Co<sub>3</sub>Ni (space group P6<sub>3</sub>/mmc, No. 194) was studied in DFT-PBEsol, where its unit-cell volume (Z = 2) equals 82.96 Å³.
SiPd<sub>2</sub> (space group I4/mmm, No. 139) was studied in SevenNet-0 (machine-learned potential) (remark: doubtful: it relaxed to a cell whose proportions differ from the given one's by over 8%), where its unit-cell volume (Z = 2) equals 86.19 Å³.
Within optB86b-vdW, Rh<sub>2</sub>In<sub>2</sub>Sn (space group P-3m1, No. 164) is found to have a unit-cell volume of 96.19 Å³, a number of atoms in the cell of 5 and a volume per atom of 19.24 Å³.
NaLi₂CeCl₆ (space group R3) was studied in r²SCAN+U, where its unit-cell volume (hexagonal axes) equals 716.7 Å³ and its number of formula units Z equals 3.